compound & symmetry & system & theory & remark & result & experiment \\
\hline
AlZn$_{2}$Mg$_{2}$ & No. 127 & - & r2SCAN & - & Zn quadrupolar coupling constant C$_{Q}$ (absolute value) 4.60 MHz; highest ν$_{NQR}$(Zn) 1.25 MHz; V$_{zz}$(Al) 2.79 ×10²¹ V/m²; EFG asymmetry parameter η at the Al site 0.00; Al quadrupolar coupling constant C$_{Q}$ (absolute value) 9.90 MHz; highest ν$_{NQR}$(Al) 2.97 MHz & - \\
MnCaGe & No. 129 & (001) face, terminated by Ca over Ge & r2SCAN & - & azimuthally averaged tensile surface stress 1.0 N/m & - \\
MnCu$_{2}$Ge & No. 123 & - & r2SCAN & - & absorptive part of the interband relative permittivity at 3 eV 15; absorptive part of the interband relative permittivity at 5 eV 9.4 & - \\
Ca3Mg7Ag4 & C2/m & neutral Ca vacancy (14-fold site), 42-atom cell & PBEsol & - & electronic DOS in a window of about ±0.4 eV centered on the Fermi energy 0.525 states/eV per atom & - \\
Zn$_{2}$AgRb$_{3}$F$_{9}$ & No. 164 & - & r2SCAN & - & on-site magnetic moment m_Ag 0.51 μB; on-site magnetic moment m_Zn 0.03 μB & - \\
natrotantite (Ta$_{4}$Na$_{2}$O$_{11}$) & - & nonmagnetic calculation & r2SCAN+U & - & heat of formation -3.1 eV atom⁻¹ & - \\
SrCa$_{3}$O$_{4}$ & No. 65 & - & PBEsol & - & lowest zone-center optical phonon frequency (negative if imaginary) 141.4 cm⁻¹; ε$_{∞}$ (isotropic average) 3.878; average lattice thermal conductivity at 300 K 8.931 W/(m K); isotopically pure lattice thermal conductivity κ$_{pure}$ at 300 K, averaged over x, y and z 8.999 W/(m K); static refractive index n(0) averaged over directions 1.969 & - \\
ErTb$_{3}$Tl$_{4}$S$_{8}$ & No. 166 & - & r2SCAN+rVV10 & - & hole effective mass m$_{h}$* in the (001) plane 0.59 m_0; c-axis hole effective mass 0.20 m_0 & - \\
Fe$_{3}$V$_{2}$WP$_{6}$O$_{24}$ & No. 146 & - & r2SCAN+U & - & distance to the convex hull 61 meV atom⁻¹; ρ 3.85 g/cm^3 & - \\
Mg$_{6}$Si$_{2}$NF & No. 225 & ε$_{biax}$ = +0.8% in the (111) plane & HSE06 & - & E(ε) − E(0) 0.992 meV atom⁻¹; average of the two in-plane principal stresses (tension taken as positive) 1.263 GPa & - \\
CdK$_{2}$GeSe$_{4}$ & No. 82 & (100) face, 3.8 Å thick layer & PBEsol & - & E$_{vac}$ − E$_{VBM}$ 5.0 eV & - \\
Re(0001) (P6$_{3}$/mmc) on top of CuInSe$_{2}$(101) (I-42d) & - & - & r2SCAN+rVV10 & this method failed a lab check: work of separation & work of separation W$_{sep}$ 1.83 J m-2 & - \\
Zn$_{2}$Cr$_{5}$P$_{6}$O$_{24}$ & No. 2 & - & r2SCAN+U & - & electron density-of-states effective mass 6.9 m_0; effective density of states in the conduction band at 300 K 4.6e+20 per cm³; energy difference from the first conduction band to the next with the same spin 0.00 eV; DOS effective mass m*$_{DOS}$ (holes) 17 m_0; 300 K effective density of valence-band states N$_{V}$ 1.8e+21 per cm³; valence-band separation E$_{v1}$ − E$_{v2}$ within the VBM spin channel 0.97 eV & - \\
Ag$_{2}$GeO$_{3}$ & No. 19 & free carriers (electrons) & r2SCAN with spin–orbit coupling & The undoped crystal's own electrons and holes change the coefficient by 10 μV/K or more up to 10¹⁸ per cm³ at 600 K and up to 10¹⁹ at 900 K, and the second set's often at heavier doping and lower temperature too. Those values hang on the gap, and on giving electrons and holes the same relaxation time. r2SCAN usually makes a gap too narrow. HSE06 gives these bands a gap of 1.29 eV & peak thermoelectric power factor per relaxation time at 600 K 9.0 ×10¹⁰ W/(m K² s); peak thermoelectric power factor per relaxation time at 900 K 15 ×10¹⁰ W/(m K² s) & - \\
Zr$_{3}$N$_{2}$ & No. 166 & - & PBEsol & - & lowest zone-center optical phonon frequency (negative if imaginary) 94.10 cm⁻¹ & - \\
In$_{2}$B$_{3}$N$_{2}$Sb$_{3}$ & No. 44 & - & PBEsol & doubtful & electronic DOS in a window of about ±0.2 eV centered on the Fermi energy 0.306 states/eV per atom & - \\
BaAu5 & P6/mmm & (10-10) surface, 8.0 Å film & r2SCAN+rVV10 & - & electronic DOS in a window of about ±0.2 eV centered on the Fermi energy 0.608 states/eV per atom & - \\
AlInCu$_{2}$S$_{4}$ & No. 121 & copper vacancy (V$_{Cu}$) & r2SCAN with HSE06 band edges & - & (0/-1) CTL above the VBM 0.14 eV; (0/-1) CTL below the CBM 1.62 eV & - \\
ZnCd$_{5}$O$_{6}$ & No. 12 & - & r2SCAN with spin–orbit coupling & The undoped crystal's own electrons and holes change the coefficient by 10 μV/K or more up to 10¹⁹ per cm³ at 300 K, up to 10²⁰ at 600 K and up to 10²⁰ at 900 K, and the second set's often at heavier doping and lower temperature too. Those values, of which some even have their sign reversed, hang on the gap, and on giving electrons and holes the same relaxation time. r2SCAN usually makes a gap too narrow. HSE06 gives these bands a gap of 1.02 eV & undoped electrical conductivity over relaxation time at 300 K 0.096 ×10¹⁸ per Ω m s; undoped electrical conductivity over relaxation time at 600 K 1.5 ×10¹⁸ per Ω m s; undoped electrical conductivity over relaxation time at 900 K 4.3 ×10¹⁸ per Ω m s & - \\
HgZn$_{4}$STe$_{4}$ & No. 160 & - & BLYP & doubtful: it includes the strain energy of another functional's geometry & heat of formation -0.4 eV atom⁻¹ & - \\
orthorhombic CrB & - & - & r2SCAN & - & ρ 6.30 g/cm^3; formation energy with respect to competing phases 6 meV atom⁻¹; atomisation energy per atom 5.24 eV atom⁻¹; density of states at the Fermi level 0.53 per eV per atom & density 6.1 g/cm³ (δ, orthorhombic) \\
Au$_{2}$Cu$_{4}$Ni & No. 139 & - & r2SCAN & - & distance between nearest copper atoms 2.57 angstrom; Ni–Au nearest-neighbor distance 2.57 angstrom & - \\
MnSiF6 & R-3 & - & HSE06 & - & high-frequency relative permittivity 2.01; n 1.42; birefringence magnitude 0.006; R (below E$_{g}$) 0.030; clamped-ion polarisability 5.73 Å³ per formula unit & - \\
Cd$_{3}$MgTe$_{4}$ & No. 121 & - & r2SCAN+rVV10 & - & distance to the convex hull 2 meV atom⁻¹; atomisation energy per atom 2.62 eV atom⁻¹; ρ 5.28 g/cm^3; formation energy with SOC -0.635 eV atom⁻¹ & - \\